Simulation summary

r2SCAN+rVV10 predicts that LaPd2Bi2 (P4/nmm) has a volume of 25 Å³/atom.